{"formula": "B2BaSe4", "sg": "Cccm, no. 66", "case": "N_Se center, 8l site at (0.25, 0.89, 0)", "xc": "hybrid DFT (HSE06)", "(+/0) charge transition level above the VBM [eV]": 0.71, "(+/0) charge transition level below the CBM [eV]": 1.83, "(0/-) charge transition level above the VBM [eV]": 0.86, "(0/-) charge transition level below the CBM [eV]": 1.68}
{"formula": "Bi4Ti3O12", "sg": "Cc", "xc": "DFT (r2SCAN)", "Fröhlich polaron coupling constant for holes": 5.22, "binding energy of the hole polaron [meV]": 309, "average energy of the polar longitudinal-optic modes [meV]": 56}
{"formula": "CrF2H2", "sg": "C2/m, no. 12", "xc": "r²SCAN+U+rVV10 shifted to the HSE06 gap", "photon energy at which the direct absorption coefficient reaches 1 μm⁻¹ [eV]": 4.74, "theoretical absorption onset relative to the band gap [eV]": 0.00, "photon energy at which the direct absorption coefficient reaches 10 μm⁻¹ [eV]": 6.83, "direct optical absorption coefficient α at λ = 589 nm [per μm]": 0.00, "ideal solar cell efficiency for a 0.5 μm thick absorber with direct absorption only [%]": 0.0}
{"formula": "In3SbSe6", "sg": "P2_1/m, no. 11", "case": "V_Se center, Wyckoff 2e, x = 0.64, y = 0.25, z = 0.06", "xc": "DD-RSH-CAM", "remark": "further charges may be stable; By its imaginary polar vibration the perfect crystal would distort at 0 K, and these numbers are for the undistorted form", "(2+/0) charge transition level above the VBM [eV]": 0.59, "(2+/0) charge transition level below the CBM [eV]": 0.56}
{"formula": "Pt3Ni3Ge4", "sg": "Cm", "case": "at 10 GPa", "xc": "DFT (r2SCAN)", "D(E) averaged from about 0.2 eV below to about 0.2 eV above EF [states/eV per atom]": 0.387}
{"formula": "FePb4S14Sb6", "sg": "P2_1/c, no. 14", "xc": "HSE06+D3", "remark": "D3 may have made this false", "theoretical energy gap [eV]": 1.7}
{"formula": "Cu2In2MgS5", "sg": "Cm, no. 8", "case": "(010) in-plane biaxial strain of +4.5%", "xc": "TASK", "theoretical energy gap [eV]": 0.6}
{"formula": "HgCdS2", "sg": "Pmn21", "case": "interstitial H", "xc": "hybrid DFT (HSE06)", "(+/0) charge transition level above the VBM [eV]": 1.24, "(+/0) charge transition level below the CBM [eV]": 0.00}
{"formula": "AlGaMgTe4", "sg": "I-4, no. 82", "xc": "r²SCAN+rVV10", "crystallographic density Dx [g/cc]": 4.66, "E_compound − E_competing phases [meV per atom]": 2, "cohesive energy of the solid [eV/atom]": 3.29}
{"formula": "Nb2Mo", "sg": "I4/mmm", "xc": "DFT-PBEsol", "ρ(300 K) [uOhm cm]": 8}
{"formula": "Ag2GaPd3", "sg": "Cmmm, no. 65", "xc": "DFT (r2SCAN)", "4p orbital population per Ga atom (occupied states)": 2.1, "band center ε_4p − EF of occupied Ga states [eV]": -4.06}
{"formula": "C2H4AgN5O5", "sg": "Cc, no. 9", "case": "electrons as charge carriers", "xc": "HSE06 + SOC", "remark": "The electrons are so heavy that they may hop rather than move in bands, which the calculation assumes", "thermopower at 900 K for a doping level of 1e+18 cm⁻³ [uV/K]": -826, "thermopower at 900 K for a doping level of 1e+19 cm⁻³ [uV/K]": -628, "thermopower at 900 K for a doping level of 1e+20 cm⁻³ [uV/K]": -429, "thermopower at 900 K for a doping level of 1e+21 cm⁻³ [uV/K]": -227}
{"formula": "CuHfY", "sg": "Cmcm, no. 63", "xc": "DFT (r2SCAN)", "remark": "metallic, and in good metals electrons carry most of the heat", "Pugh's ductility index (B/G)": 1.91, "longitudinal sound velocity [km/s]": 4.07, "transverse elastic wave velocity vt [km/s]": 2.26, "average sound velocity [km/s]": 2.52, "Debye temperature TD [K]": 270, "κL,min [W/(m·K)]": 0.62}
{"formula": "IrO6PdSr3", "sg": "C2/c, no. 15", "xc": "r²SCAN shifted to the HSE06 gap", "theoretical absorption onset relative to the band gap [eV]": 0.06, "photon energy at which the direct absorption coefficient reaches 10 μm⁻¹ [eV]": 2.43, "direct optical absorption coefficient α at λ = 589 nm [per μm]": 9.1, "ideal solar cell efficiency for a 0.5 μm thick absorber with direct absorption only [%]": 28.4}
{"formula": "C12H21N2NaS", "sg": "P-1, no. 2", "xc": "r²SCAN+rVV10", "shear modulus μ [GPa]": 5.3, "Young's modulus E [GPa]": 13.8, "Poisson's ratio σ": 0.30, "crystallographic density Dx [g/cc]": 1.26, "B [GPa]": 11.4, "universal anisotropy index (5G_V/GR + KV/KR − 6)": 1.1}
{"formula": "BaPo (barium polonide)", "sg": "Fm-3m, no. 225", "xc": "r²SCAN shifted to the HSE06 gap + SOC", "direct optical absorption coefficient α at λ = 589 nm [per μm]": 6.2, "ideal solar cell efficiency for a 0.5 μm thick absorber with direct absorption only [%]": 16.4}